DFT results

| crystal | symmetry | case | method | remark | result |
|---|---|---|---|---|---|
| ZnScInSe3 (zinc scandium indium selenide) | No. 63 | (011) surface plane, top layer Zn, then 2 Se, from the bulk band edges | r2SCAN+rVV10 | - | surface electron affinity χ 3.5 eV |
| Li3AgCl4 (lithium silver chloride) | No. 31 | - | r2SCAN + SOC | - | hole-band spin splitting 37 meV; conduction-electron spin splitting 0.00 meV |
| Sm2PdO4 (samarium palladium oxide) | No. 64 | - | DFT-r2SCAN | 4f levels left out | distance to the convex hull 17 meV per atom; density 8.01 g cm⁻³ |
| Sr2Ca2I3Br5 | No. 8 | - | DFT (LDA) | - | theoretical E_gap 3.8 eV |